When LaIrSb (I4<sub>1</sub>md) is calculated with r2SCAN+rVV10, the Ir–Sb nearest-neighbor distance is 2.59 Å and the La–Ir nearest-neighbor distance is 3.21 Å.

When TiRu<sub>4</sub>Al<sub>3</sub> (I4/mmm) is calculated with r2SCAN, the Ru–Al nearest-neighbor distance is 2.58 Å and the Ti–Ru nearest-neighbor distance is 2.62 Å.